{"formula": "Zr3C2N", "sg": "P-31m", "xc": "MACE-MPA-0 (machine-learned potential)", "unit-cell volume (12 atoms) [Å³]": 153.4}
{"formula": "Li3NiO2", "sg": "P42/mnm", "xc": "SevenNet-0 (machine-learned potential)", "unit-cell volume [Å³]": 133.1, "number of formula units Z": 2}
{"formula": "Al4PAsSb2", "sg": "P-4m2", "xc": "SevenNet-l3i5 (machine-learned potential)", "unit-cell volume [Å³]": 210.1, "number of atoms in the cell": 8}
{"formula": "Rh2RuTe6", "sg": "Pbca", "xc": "r2SCAN+rVV10", "unit-cell volume [Å³]": 805.3, "number of formula units Z": 4, "volume per atom [Å³]": 22.37}
{"formula": "TaHfCN", "sg": "P4/mmm", "xc": "PBEsol", "unit-cell volume (Z = 1) [Å³]": 44.72}
{"formula": "NbO2F", "sg": "P-6m2", "xc": "r2SCAN+rVV10", "unit-cell volume (12 atoms) [Å³]": 194.6}
{"formula": "BaTiTe2H2", "sg": "Pmm2", "xc": "SevenNet-0 (machine-learned potential)", "unit-cell volume [Å³]": 123.5, "number of formula units Z": 1}
{"formula": "TaFeAs", "sg": "F-43m", "xc": "r2SCAN", "unit-cell volume (Z = 4) [Å³]": 181.2, "volume per atom [Å³]": 15.10}
{"formula": "PtRuTe4", "sg": "Pmn21", "xc": "r2SCAN", "unit-cell volume [Å³]": 307.3, "number of formula units Z": 2, "volume per atom [Å³]": 25.61}
{"formula": "SmMn2Ga2", "sg": "I4/mmm", "xc": "PBEsol", "remark": "not the ground state", "unit-cell volume (Z = 2) [Å³]": 175.6, "volume per atom [Å³]": 17.56}
{"formula": "NiAu2In", "sg": "P4/mmm", "xc": "MS0", "unit-cell volume [Å³]": 63.78, "number of atoms in the cell": 4}
{"formula": "Sr2Ca2Sb2Se", "sg": "I4/mmm", "xc": "rSCAN", "unit-cell volume (14 atoms) [Å³]": 489.6, "volume per atom [Å³]": 34.97}
{"formula": "MnCoRuSn", "sg": "F-43m", "xc": "r2SCAN", "unit-cell volume (16 atoms) [Å³]": 232.0}
{"formula": "LiBaYTe3", "sg": "Cmcm", "xc": "r2SCAN", "unit-cell volume (Z = 4) [Å³]": 783.6, "volume per atom [Å³]": 32.65}
{"formula": "ordered In0.2Ga0.8As", "sg": "I-4m2", "xc": "PET-OMAD-S+D3(BJ) (machine-learned potential)", "unit-cell volume [Å³]": 460.5, "number of atoms in the cell": 20}
{"formula": "Eu2O2(SO4)", "sg": "C2/c", "xc": "rev-vdW-DF2", "unit-cell volume [Å³]": 450.4, "number of formula units Z": 4}
{"formula": "Rb2MnCl2F4", "sg": "I4/mmm", "xc": "r2SCAN+U", "unit-cell volume (18 atoms) [Å³]": 359.8}
{"formula": "MgFe2Al2O6", "sg": "Pnnm", "xc": "PBE+U", "unit-cell volume [Å³]": 258.3, "number of formula units Z": 2, "volume per atom [Å³]": 11.74}
{"formula": "SrZn2GaSi", "sg": "I4mm", "xc": "r2SCAN", "unit-cell volume [Å³]": 194.4, "number of atoms in the cell": 10}
{"formula": "VMoCoNi3", "sg": "C2", "xc": "PBE", "unit-cell volume [Å³]": 142.2, "number of formula units Z": 2}
{"formula": "CrMnCu6", "sg": "P4/mmm", "xc": "PBEsol", "remark": "not the ground state", "unit-cell volume (8 atoms) [Å³]": 97.20, "volume per atom [Å³]": 12.15}
{"formula": "Mg2Ge", "sg": "P4/nmm", "xc": "LDA", "unit-cell volume [Å³]": 118.7, "number of atoms in the cell": 6, "volume per atom [Å³]": 19.79}
{"formula": "Y2TiPd9", "sg": "P4/mmm", "xc": "r2SCAN", "unit-cell volume [Å³]": 196.2, "number of atoms in the cell": 12}
{"formula": "Pt3CuAg2", "sg": "P-3m1", "xc": "r2SCAN", "unit-cell volume (Z = 1) [Å³]": 91.32}